Nb4InC2S (P-6m2) / r2SCAN meta-GGA / density 7.600 g/cc / mean NN distance 2.349 Å / a 3.252 Å / c 12.95 Å / average distance from the S site to its 6 nearest neighbors 2.589 Å
MgAuGa (P4/nmm) / r2SCAN meta-GGA / density 8.76 g/cc / energy relative to the most stable decomposition products 91 meV/atom / cohesive energy per atom 3.00 eV per atom / electronic DOS g(E_F) 0.40 per eV per atom
Bi2Mn2O3S2 (I4/mmm) / r2SCAN+rVV10 / density 7.43 g/cc / cohesive energy per atom 4.25 eV per atom
amorphous Fe0.64Mo0.14Cu0.06B0.16 alloy / r2SCAN meta-GGA (remark: a learned potential made the glass) / density 7.935 g/cc / ⟨CN⟩ 12.345 / avg. bond length 2.538 Å / energy of formation ΔE_f 0.134 eV per atom
Y2Zn (Pnma) / r2SCAN meta-GGA / density 5.20 g/cc / energy relative to the most stable decomposition products -16 meV/atom / cohesive energy per atom 3.51 eV per atom / electronic DOS g(E_F) 0.32 per eV per atom
211 MAX phase vanadium aluminum carbide / r2SCAN meta-GGA / density 4.92 g/cc / energy relative to the most stable decomposition products -41 meV/atom / electronic DOS g(E_F) 0.59 per eV per atom [expt.: density 4.87 g/cm³ (theoretical density from lattice parameters)]
AlMoO3 (C2/c) / r2SCAN+U / density 4.59 g/cc / energy relative to the most stable decomposition products 82 meV/atom
Sc8CO7 (Fm-3m) / r2SCAN meta-GGA / density 4.47 g/cc / energy relative to the most stable decomposition products 36 meV/atom / electronic DOS g(E_F) 0.36 per eV per atom
Al5(SH)S7 (P1) / r2SCAN meta-GGA / density 2.07 g/cc / cohesive energy per atom 4.23 eV per atom
W2CuSn (P3) / r2SCAN meta-GGA / density 11.81 g/cc / energy relative to the most stable decomposition products 73 meV/atom / cohesive energy per atom 5.70 eV per atom / electronic DOS g(E_F) 0.32 per eV per atom
Ti3WN6 (R3) / r2SCAN meta-GGA / density 6.42 g/cc / cohesive energy per atom 6.25 eV per atom
Cu2TaAl (Cm), NSP calculation / r2SCAN meta-GGA / density 10.14 g/cc / cohesive energy per atom 5.02 eV per atom / electronic DOS g(E_F) 0.448 per eV per atom
PbZn4SnO4 (P1) / r2SCAN+rVV10 / density 6.97 g/cc / energy relative to the most stable decomposition products 117 meV/atom / cohesive energy per atom 3.68 eV per atom / electronic DOS g(E_F) 0.11 per eV per atom
Zr2InN (P6_3/mmc) / r2SCAN meta-GGA / density 7.40 g/cc / energy relative to the most stable decomposition products -18 meV/atom / cohesive energy per atom 5.87 eV per atom / electronic DOS g(E_F) 0.40 per eV per atom [expt.: density 7.53 g/cm³ (theoretical density from lattice parameters)]
a-Si0.12Te0.8Se0.08 / r2SCAN+rVV10 (remark: a learned potential made the glass) / density 5.18 g/cc
MgAu2In2 (P-3m1) / r2SCAN meta-GGA / density 10.14 g/cc / energy relative to the most stable decomposition products 55 meV/atom / cohesive energy per atom 3.04 eV per atom / electronic DOS g(E_F) 0.27 per eV per atom
Zr4InC3 (P6_3/mmc) / r2SCAN meta-GGA / density 6.79 g/cc / energy relative to the most stable decomposition products 0 meV/atom / cohesive energy per atom 6.94 eV per atom / electronic DOS g(E_F) 0.21 per eV per atom
Ba6MgGa (I4/mmm) / r2SCAN meta-GGA / density 3.66 g/cc
GeSi (P21) / r2SCAN meta-GGA / density 3.92 g/cc / energy relative to the most stable decomposition products 8 meV/atom / cohesive energy per atom 4.26 eV per atom
MgScZrTi2N5 (R3m) / r2SCAN meta-GGA / density 5.14 g/cc / energy relative to the most stable decomposition products 47 meV/atom / cohesive energy per atom 6.30 eV per atom / electronic DOS g(E_F) 0.27 per eV per atom
SnPbO2 (P2_1/m), periodic 2/2 multilayer / r2SCAN+D3(BJ) / density 7.928 g/cc / mean NN distance 2.203 Å / a 4.948 Å / b-axis lattice constant 3.922 Å / c 7.728 Å / angle β between the conventional lattice vectors a and c 91.28 deg
beta1-trinickel silicide, biaxially strained by -2% in the (110) plane / r2SCAN meta-GGA / density 8.351 g/cc / mean NN distance 2.401 Å / minimum first-shell distance around Si 2.401 Å / maximum first-shell bond length around silicon 2.490 Å / strain perpendicular to the (110) plane 1.652 % [expt.: unstrained Ni3Si (Pm-3m): density 7.91 g/cm³ (X-ray)]
BeSiP2 (Pmc2_1) / r2SCAN meta-GGA / density 2.46 g/cc / energy relative to the most stable decomposition products 17 meV/atom / cohesive energy per atom 4.25 eV per atom
Th2C2Te (C2/c) / r2SCAN meta-GGA / density 9.33 g/cc / energy relative to the most stable decomposition products -111 meV/atom / cohesive energy per atom 6.80 eV per atom / electronic DOS g(E_F) 0.24 per eV per atom
BaAuGa (Pnma) / r2SCAN meta-GGA / density 8.619 g/cc / mean NN distance 2.890 Å / a 7.885 Å / b-axis lattice constant 5.044 Å / c 7.829 Å / average bond length from Ga to its 4 closest atoms 2.827 Å
K2AuBi (Cmcm) / r2SCAN+rVV10 / density 5.87 g/cc / energy relative to the most stable decomposition products -23 meV/atom / cohesive energy per atom 2.54 eV per atom
AgPS4 (P-1) / r2SCAN+rVV10 / density 2.90 g/cc
Sc8C5 (C2/m) / r2SCAN meta-GGA / density 3.29 g/cc / energy relative to the most stable decomposition products 60 meV/atom / cohesive energy per atom 5.96 eV per atom / electronic DOS g(E_F) 0.35 per eV per atom
Co3ZnC (Pm-3m) / r2SCAN meta-GGA / density 8.19 g/cc
La3SbI3 (I4_132) / r2SCAN+rVV10 / density 5.75 g/cc / energy relative to the most stable decomposition products 1 meV/atom / cohesive energy per atom 4.35 eV per atom / electronic DOS g(E_F) 0.58 per eV per atom
Ba3LaPt2O9 (C2/c) / r2SCAN meta-GGA / density 7.62 g/cc
SnSc2Se4 (R-3m) / r2SCAN+rVV10 / density 4.957 g/cc / mean NN distance 2.739 Å / a 3.952 Å / c 38.96 Å / average distance from the Sc site to its 6 nearest neighbors 2.745 Å